Computed values

SrGe₅Te₆ in C2/m by hybrid DFT (HSE06) -> mean distance between the germanium site and the 6 closest atoms 3.038 Å